tetragonal Cu₃NiZr₄ in P4/mmm
functional: DFT-HSE06
enthalpy of formation: -0.1 eV/atom

tetragonal ZnLa₂BaO₅ in I4/mcm
functional: DFT-r2SCAN
elastic modulus c11: 192 GPa
elastic modulus c12: 87.0 GPa
elastic modulus c13: 74.6 GPa
elastic modulus c33: 206 GPa
elastic modulus c44: 61.4 GPa
elastic modulus c66: 56.9 GPa

V3W2Ru in P4/mmm
functional: DFT-r2SCAN
vanadium 3d occupation number per atom: 3.9
DOS-weighted average of E − E_F over occupied V 3d states: -2.17 eV
tungsten 5d occupation number per atom: 5.0
DOS-weighted average of E − E_F over occupied W 5d states: -2.53 eV
ruthenium 4d occupation number per atom: 7.3
DOS-weighted average of E − E_F over occupied Ru 4d states: -3.36 eV

cubic ZrMg₆O₈ in Fm-3m
functional: DFT-r2SCAN
vibrational free energy F_vib at T = 50 K: 69 meV atom⁻¹
vibrational free energy F_vib at T = 100 K: 68 meV atom⁻¹
vibrational free energy F_vib at T = 200 K: 62 meV atom⁻¹
vibrational free energy F_vib at T = 298 K: 49 meV atom⁻¹
vibrational free energy F_vib at T = 600 K: -26 meV atom⁻¹
vibrational free energy F_vib at T = 1000 K: -181 meV atom⁻¹

Li2AgBiBr6 in R3, +3% biaxial strain in the (0001) plane, other dimensions held
functional: DFT-PBEsol
remark: without LO-TO splitting
highest Γ-point phonon frequency: 205 1/cm

hexagonal SnRh₃CaSi in P-6m2, Mössbauer signal from 119Sn nuclei
functional: DFT-r2SCAN
δ_IS (Sn, rel. to CaSnO₃ or SnO₂): 1.67 mm/s
quadrupole splitting (QS) at the Sn site: 0.95 mm/s
tin electric field gradient (V_zz): -11.5 ×10²¹ V/m²
EFG asymmetry (Sn): 0.00

hexagonal InNbTaC in P-6m2
functional: DFT-PBEsol
elastic constant C33: 299.0 GPa
elastic constant C44: 116.5 GPa
polycrystalline Poisson's ratio ν (Hill average): 0.246
isotropic aggregate V_P: 5.492 km s⁻¹
speed of sound (shear waves, polycrystal): 3.185 km s⁻¹
elastic-constant Debye temperature T_D: 423.1 K

Cd5Mg3S7Te in Cm
functional: M11
absorption edge at α = 10 μm⁻¹: 7.653 eV
optical reflectance for 589 nm light: 8.751 %
real part of the complex refractive index at 589 nm: 1.840
589 nm extinction coefficient: 0.000
real part of the complex refractive index at 193 nm: 2.122
193 nm extinction coefficient: 0.000

tetragonal PdErAsP in P4/nmm
functional: MS1
remark: doubtful: it includes the strain energy of another functional's geometry
enthalpy of formation: -1.0 eV/atom

cubic Ir₇Mg₄P₆ in Im-3m
functional: DFT-r2SCAN
average QTAIM atomic volume of Mg: 5.2 Å3
average QTAIM atomic volume of Ir: 18.5 Å3
average QTAIM atomic volume of P: 15.8 Å3

orthorhombic VBa₂S₃F₂ in Pnma
functional: DFT-r2SCAN
net spin moment: 0.1 μ_B/atom

Ru₂EuAs₂, slab model of the (101) surface, t ≈ 8 Å, outermost As atoms replaced with P
functional: DFT-HSE06
calculated electronic band gap: 0.0 eV